Calculated properties

AgC2S2O6F6 [P-1]; rVV10; unit-cell volume (17 atoms) 234.1 Å³; volume per atom 13.77 Å³
MgS [R3m]; PET-MAD-S 1.6 (machine-learned potential); cell volume (hexagonal axes) 408.9 Å³; number of atoms in the cell 18
Fe3CoB4 [Pm]; r²SCAN; unit cell volume (8 atoms) 63.76 Å³
Ti3SnO8 [Immm]; r2SCAN+U; unit cell volume 260.9 Å³; number of atoms in the cell 24; volume per atom 10.87 Å³